Simulation summary

formula; symmetry; case; functional; remark; result
famatinite-type Cu3AsSe4; -; tungsten dopant on a copper site (site 2 of 2), 1 out of 12; DFT-LDA; -; DOS within ~0.4 eV of EF 0.391 states/eV per atom
orthorhombic CrVO4; Cmcm; (112) surface, ending in 2 O over O; r2SCAN+U; -; site-projected magnetic moment of the outermost Cr atoms 2.34 μB
amorphous Al-Hf-O (cation ratio Al:Hf = 85:15); -; -; r2SCAN meta-GGA; a learned potential made the glass; static relative permittivity 10.690
Ni2Ge; Pnma, no. 62; -; r2SCAN meta-GGA; -; "ωp 4.2 eV; ⟨v_F²⟩^(1/2) 0.37 ×10⁶ m/s; Fermi-level density of states g(EF) summed over spin 0.57 per eV per atom; EPC constant λ 0.33; λtr 0.35; phonon energy at 50% of the integrated transport EPC strength λtr 15 meV"
V2MoN3; P-62m, no. 189; -; r2SCAN meta-GGA; -; intrinsic resistivity at 300 K 12.5 micro-ohm cm
CuMn5Te8; F-43m, no. 216; -; r2SCAN+rVV10; -; "volume dependence of the magnetic moment, ∂ln m/∂ln V 0.52; hydrostatic bulk modulus 54.8 GPa"
EuPdCuP2; I-4m2, no. 119; -; r2SCAN meta-GGA; -; "site-projected magnetic moment of Eu 6.72 μB; site-projected magnetic moment of Pd -0.04 μB"
BaGe2O5; Cmce; holes; HSE06 + SOC; -; "maximum PF/τ at 300 K 10 ×10¹⁰ W/(m K² s); maximum PF/τ at 600 K 17 ×10¹⁰ W/(m K² s); maximum PF/τ at 900 K 25 ×10¹⁰ W/(m K² s)"
Zn2TeSe; I-42d; interstitial H, in the growth that favours it most; r2SCAN+rVV10 with HSE06 band edges; -; "defect formation energy ΔHD,q (q = +1, EF = EV) 1.12 eV; defect formation energy ΔHD,q (q = -1, EF = EV) 3.41 eV"
ordered Mg0.25Hg0.75S; P-43m, no. 215; vacancy on the mercury sublattice; r2SCAN+rVV10 with HSE06 band edges; further charges may be stable; "(4+/2+) level relative to the valence band maximum 0.28 eV; (4+/2+) level's depth below the conduction band minimum 1.09 eV; (2+/0) level relative to the valence band maximum 0.63 eV; (2+/0) level's depth below the conduction band minimum 0.74 eV; (0/2−) level relative to the valence band maximum 0.73 eV; (0/2−) level's depth below the conduction band minimum 0.64 eV"
Sc3Ga; I4/mmm, no. 139; -; r2SCAN meta-GGA; -; enthalpy of formation -0.32 eV per atom
Nb2CuGe; P4/mmm, no. 123; -; DFT (PBEsol); -; lowest q = 0 optical phonon frequency ν_opt (minus sign if imaginary) 123.3 1/cm
Ag2CoGeO4; Pc, no. 7; neutral vacancy on the oxygen sublattice; r2SCAN+U; -; ΔM_tot per vacancy 0.00 μB
Pb3ZnSe4; I-42m, no. 121; -; WC; doubtful; CBM effective mass 0.55 m_e
Y4PS2; C2/m, no. 12; -; r2SCAN meta-GGA; metallic, and in good metals electrons carry most of the heat; "K/μ 1.72; longitudinal acoustic velocity 5.54 km s⁻¹; shear-wave speed cs 3.17 km s⁻¹; vm 3.52 km s⁻¹; Debye temperature (ΘD) 363 K; minimum lattice thermal conductivity 0.79 W m-1 K-1"
PrRhGe; Pnma, no. 62; -; r2SCAN meta-GGA; -; "interband contribution to ε2 at 0.5 eV 54; interband contribution to ε2 at 0.75 eV 50; interband contribution to ε2 at 1 eV 39; interband contribution to ε2 at 1.25 eV 25; interband contribution to ε2 at 1.5 eV 16; interband contribution to ε2 at 2 eV 14"
SrU2S6; P-31m, no. 162; -; r2SCAN+rVV10; -; "in-plane (ab) electron effective mass 16 m_e; me* along c 16 m_e"
CoNi8; I4/mmm; -; EAM (force field); -; lowest q = 0 optical phonon frequency ν_opt (minus sign if imaginary) 176.0 1/cm
Ba2Ag2SeTeF2; P4mm; +1.5% biaxial strain in the (100) plane; r2SCAN meta-GGA; -; lowest q = 0 optical phonon frequency ν_opt (minus sign if imaginary) 36.90 1/cm
La2Ir4SnSb3; P-4m2, no. 115; -; r2SCAN meta-GGA; -; "volume-normalized absorption cross section of a small nanosphere in water (400–700 nm) 16 μm²/μm³; volume-normalized absorption cross section of a small nanosphere in water (700–1350 nm) 6.8 μm²/μm³"
La5InTe4; I4/m, no. 87; neutral indium self-interstitial, 30-atom simulation cell, with respect to the elemental phases; HSE06 hybrid DFT; doubtful: it includes the strain energy of another functional's geometry; defect formation energy 2.72 eV
Nb2Se3S; P3m1; -; r2SCAN+rVV10; -; "elastic stiffness C11 160 GPa; elastic stiffness C12 56.1 GPa; elastic stiffness C13 11.3 GPa; elastic stiffness C33 43.7 GPa; elastic stiffness C44 12.7 GPa; elastic stiffness C14 0.2 GPa"
wurtzite AlN; -; magnesium dopant on an aluminum site neighboring a magnesium dopant on an aluminum site; r2SCAN meta-GGA; -; ΔE relative to the closest pair (lowest found, q = -2, d = 4.37 Å) -0.27 eV
CaAg4Au8; I4/mmm, no. 139; -; r2SCAN meta-GGA; -; "interband contribution to ε2 at 3 eV 6.6; interband contribution to ε2 at 5 eV 4.8"